First-principles data

Fe2MnTe3 in P2_1/m / r²SCAN+rVV10 / shortest Fe–Fe distance 2.52 Å / closest Fe–Te contact distance 2.62 Å / closest Mn–Te contact distance 2.69 Å
K5I4Cl in Immm / r²SCAN+rVV10 / closest K–Cl contact distance 3.20 Å / closest K–I contact distance 3.42 Å